| Formula | Space group | Method | C11 [GPa] | C12 [GPa] | C13 [GPa] | C22 [GPa] | C23 [GPa] | C33 [GPa] |
|---|---|---|---|---|---|---|---|---|
| Y2AuAl | Amm2 | DFT-r2SCAN | 124 | 67.5 | 55.3 | 88.1 | 51.1 | 134 |